Computed values

zinc-blende ZnS, complex formed by sodium replacing zinc and sodium replacing zinc
functional: HSE06
remark: shallow levels aren't counted
max. stable charge state: 0 e
most negative stable charge state: -2 e

K2AgO(NO3) (Pca21)
functional: HSE06
computed electronic band gap: 2.16 eV

Sc₂Te₃ (No. 148)
functional: optB86b-vdW
computed smallest direct gap: 0.377 eV

V2CTe2 (P-3m1)
functional: HSE06
computed electronic band gap: 0.00 eV

Ag₂CuPd₅ (No. 139)
functional: r2SCAN
unscreened Drude plasma frequency ħω_p: 5.68 eV
smallest principal value of unscreened ħω_p: 5.42 eV
−Re(ε)/Im(ε) at a wavelength of 633 nm: 0.67
solar absorptance of an opaque sample: 32 %
luminous transmittance T_lum for a 10 nm thin film: 31 %
width of the energy range where the principal components of Re ε differ in sign: 0.00 eV

GaTi₂C (No. 160)
functional: r2SCAN
average interband ε₂ between 800 and 2500 nm: 30

Sn₃AsO₄F₃ (No. 146)
functional: r²SCAN shifted to the HSE06 gap
n_o(589 nm): 1.91
refractive index n in the crystallographic c direction at λ = 589 nm: 1.93

Pb₂NaK₃O₆ (No. 12)
functional: r2SCAN
volume: 15.3 Å³/atom

Au₂Ba (No. 191)
functional: HSE06 + spin-orbit coupling
intrinsic carrier conc. (T = 300 K): 2e+21 cm⁻³
intrinsic carrier conc. (T = 600 K): 2e+21 cm⁻³
intrinsic carrier conc. (T = 900 K): 2e+21 cm⁻³

V₄MnS₈ (No. 12)
functional: r2SCAN
electron effective mass along b: 6.1 m0
electron effective mass at 7° from c*: 28 m0

PdHf₄ (No. 139), (110) surface, d_slab = 9.0 Å
functional: PBEsol
γ_surf: 1.83 J/m^2

Tl₂Mn(H₂P₂O₇)₂·2H₂O (No. 2)
functional: r²SCAN+U shifted to the HSE06 gap
direct-transition absorption onset at α = 1 × 10⁴ cm⁻¹: 5.30 eV
computed onset energy in excess of the band gap E_g: 0.26 eV
direct-transition absorption onset at α = 10 × 10⁴ cm⁻¹: 6.83 eV
α_direct at λ = 589 nm: 0.00 per μm
ideal solar cell efficiency η (thickness L = 0.5 μm, direct absorption): 0.0 %